First-principles data

Meep, on r²SCAN with the gap of HSE06 run on NbTi₂GaScSbO₁₂ in Cm finished: WGP extinction ratio at 193 nm = 45.9 dB, WGP transmittance at 193 nm = 27 %
Meep, on r²SCAN with the gap of HSE06 run on OsLiF₆ in R3̄ finished: WGP extinction ratio at 193 nm = 15.4 dB, WGP transmittance at 193 nm = 33 %
Meep, on r²SCAN+D4 run on 1T-ZrTe₂ in P3̄m1 finished: WGP extinction ratio at 193 nm = 20.9 dB, WGP transmittance at 193 nm = 28 %
Meep, on r²SCAN run on orthorhombic Ni₂SrP₂ finished: WGP extinction ratio at 193 nm = 20.9 dB, WGP transmittance at 193 nm = 27 %
Meep, on r²SCAN+D4 with the gap of HSE06 run on rhombohedral Sb2Se3 in R-3m finished: WGP extinction ratio at 193 nm = 7.2 dB, WGP transmittance at 193 nm = 21 %
Meep, on r²SCAN+rVV10 run on Bi₃PbIn₄ in I4/mcm finished: WGP extinction ratio at 193 nm = 2.9 dB, WGP transmittance at 193 nm = 28 %